* tetragonal intermetallic CdVPd2 (P4/mmm): PBEsol atomic volume 15.0 Å³/atom
* tetragonal intermetallic LaMg2In (P4/mmm): r2SCAN width of the energy range where the principal components of Re ε differ in sign 0.00 eV, mean ε2 over 800–2500 nm (interband only, no Drude term) 30